Simulation summary

## Na2U2O7 (C2/m)
r2SCAN shifted to the HSE06 gap + spin-orbit coupling results
b-axis refractive index at 589 nm: 1.99
n (λ = 589 nm, E at 38° to a): 2.01
index of refraction at 589 nm for light polarized 17° from the c-axis: 2.03

## Rb$_{3}$NpO$_{4}$(OH)$_{2}$·3H$_{2}$O (C2/c)
r2SCAN shifted to the HSE06 gap results
n (λ = 589 nm, E at 7° to a): 1.59
b-axis refractive index at 589 nm: 1.70
refractive index approximately perpendicular to (001) at a wavelength of 589 nm: 1.74

## C$_{2}$H$_{4}$F$_{2}$O$_{6}$Pb$_{2}$S$_{2}$ (C2/c)
r2SCAN+rVV10 shifted to the HSE06 gap results
b-axis refractive index at 589 nm: 1.81
index of refraction at 589 nm for light polarized 5° from the c-axis: 1.82
n(589 nm) nearly ⊥ bc: 1.83

## rubidium scandium fluoride RbScF$_{4}$ (Cmcm)
r2SCAN shifted to the HSE06 gap results
index of refraction along a at a wavelength of 589 nm: 1.42
b-axis refractive index at 589 nm: 1.46
refractive index along the c axis at 589 nm: 1.42